DFT results

[HSE06] RbSnCl₂I(001) slab (P2₁/m), slab thickness = 8.2 Å: computed E_g^dir = 3.051 eV
[r2SCAN with HSE06 band edges] K₃P₆N₁₁ (P4₁32), substitutional sulfur on the nitrogen site, 12d (0.12, 0.2, 0.45), μ_i fixed by the compound's decomposition products: defect formation energy with E_F halfway between the VBM and CBM = 2.53 eV
[r2SCAN] Sm3Ga5O12 (Ia-3d): elastic stiffness C11 = 287 GPa, elastic stiffness C12 = 118 GPa, elastic stiffness C44 = 88.4 GPa [measured: C11 280.76 GPa (garnet, single crystal, 293 K), C12 113.5 GPa (garnet), C44 86.04 GPa (garnet, single crystal, 293 K)]
[HSE06] Rb₄CuAu₃O₈ (Cm), pressure: 2 GPa (remark: doubtful: two programs disagree under PBEsol): computed E_g = 2.46 eV
[dielectric-dependent PBE0] a-Tm₀.₈Nb₀.₂O₁.₇ gate dielectric on InP (remark: a learned potential made the glass; this method failed its lab check; 4f levels left out): computed energy gap of the insulator = 5.314 eV
[OFR2] HgMn₂GeO₆ (R3): net magnetic moment μ = 0.20 μ_B/atom
[DD-RSH-CAM] Ba₂GeTe₂Se₂ (P2₁/m), substitutional nitrogen on the selenium site (remark: further charges may be stable): transition level ε(-/0) measured from the VBM = 0.80 eV, transition level ε(-/0) measured down from the CBM = 1.13 eV
[r2SCAN+rVV10] Pd₇Se₄(010) [P2₁2₁2]/SrSiO₃(111̄) [C2/c] interface: shortest nearest-neighbor distance across the interface = 2.11 angstrom, interface dipole Δ = 0.641 eV
[r2SCAN] Hf₄FeIr₃ (I4/mmm), neutral vacant iridium site, 4e site (0, 0, 0.25), under Ir-rich conditions: energy of formation with atoms fixed at their unrelaxed positions = 1.80 eV, ΔM_tot = -0.9 μ_B
[r2SCAN] α-GdB₃O₆, Gd-155 Mossbauer data: Gd IS (vs. SmPd₃ source) = 0.62 mm/s, quadrupole coupling eQV_zz at the Gd site = -5.45 mm/s, V_zz(Gd) = -12.4 ×10²¹ V/m², Gd quadrupolar asymmetry parameter η_Q = 0.24
[r2SCAN+rVV10] CsCl₄ (P2₁/c): energy separation between the two highest valence bands = 0.00 eV
[rev-vdW-DF2] La₂Ru₂CGe₂ (C2/m), substitutional boron on the carbon site, 1 out of 4 (remark: doubtful: it includes the strain energy of another functional's geometry): substitution energy E_sub = -0.20 eV
[r2SCAN] W₂Ni₃P (P6₃/mmc): ΔE_f = -0.24 eV/atom
[r2SCAN+rVV10] CdSe(101̄0) [P6₃mc]/Y₂SiO₅(101̄) [C2/c] interface: work of separation = 0.654 J/m², shortest nearest-neighbor distance across the interface = 2.22 angstrom, interface dipole Δ = 0.419 eV
[r2SCAN+rVV10] Cs2U3Se8 (C2/m): nearest-neighbour bond length d(U–Se) = 2.72 angstrom, nearest-neighbour bond length d(Cs–Se) = 3.54 angstrom
[r2SCAN] Ba₃Sc₂TeO₉ (P6₃mc): most intense Raman peak = 698 cm-1, area fraction of the most intense Raman line in per cent = 25, Raman scattering efficiency S of the strongest mode = 81 ×10⁻⁹ per cm per sr, Raman scattering efficiency integrated over the whole spectrum = 320 ×10⁻⁹ per cm per sr, orientationally averaged clamped-ion permittivity = 3.97